Q: What does r²SCAN give for BiAu2Ag2 in C2/m?
A: The mean Bader charge (Ag) is 0.13 e, the mean Bader charge (Au) is -0.38 e and the mean Bader charge (Bi) is 0.49 e.

Task: estimate the r²SCAN result for PtCs2C2 in P-3m1.
Answer: mean Bader charge (Cs) 0.78 e, mean Bader charge (Pt) -0.36 e and mean Bader charge (C) -0.60 e

Task: estimate the r²SCAN result for Fe4NbZr3 in P4/mmm.
Answer: mean Bader charge (Zr) 1.23 e, mean Bader charge (Nb) 0.75 e and mean Bader charge (Fe) -1.11 e

Task: estimate the r²SCAN result for NdNaO2 in I4_1/amd.
Answer: mean Bader charge (Na) 0.86 e, mean Bader charge (Nd) 2.12 e and mean Bader charge (O) -1.49 e

Task: estimate the r²SCAN+rVV10 result for C9H10BrNO in Cc.
Answer: mean Bader charge (C) 0.16 e, mean Bader charge (H) 0.11 e, mean Bader charge (O) -1.20 e, mean Bader charge (N) -1.28 e and mean Bader charge (Br) -0.08 e

Q: What does r²SCAN give for Ga3RhY in Pm-3m?
A: The mean Bader charge (Y) is 1.60 e, the mean Bader charge (Rh) is -1.07 e and the mean Bader charge (Ga) is -0.18 e.

Q: What does r²SCAN give for Pt3CoNb4 in Pmm2?
A: The mean Bader charge (Nb) is 1.09 e, the mean Bader charge (Co) is -0.60 e and the mean Bader charge (Pt) is -1.25 e.

Q: What does r²SCAN give for Cd2PaPuO8 in Cmmm?
A: The mean Bader charge (Cd) is 1.41 e, the mean Bader charge (Pa) is 2.96 e, the mean Bader charge (Pu) is 2.76 e and the mean Bader charge (O) is -1.07 e.

Task: estimate the r²SCAN+rVV10 result for CuLaBaTe3 in Cmcm.
Answer: mean Bader charge (Ba) 1.42 e, mean Bader charge (La) 1.72 e, mean Bader charge (Cu) 0.15 e and mean Bader charge (Te) -1.10 e

Task: estimate the r²SCAN result for In11Ni6Pr5 in Cmmm.
Answer: mean Bader charge (Pr) 1.40 e, mean Bader charge (Ni) -0.70 e and mean Bader charge (In) -0.26 e

Task: estimate the r²SCAN result for Ti4Hf3As4 in Immm.
Answer: mean Bader charge (Hf) 1.20 e, mean Bader charge (Ti) 0.98 e and mean Bader charge (As) -1.88 e

Q: What does r²SCAN+rVV10 give for Zn2KRbBr6 in C2/c?
A: The mean Bader charge (Rb) is 0.87 e, the mean Bader charge (K) is 0.86 e, the mean Bader charge (Zn) is 0.99 e and the mean Bader charge (Br) is -0.62 e.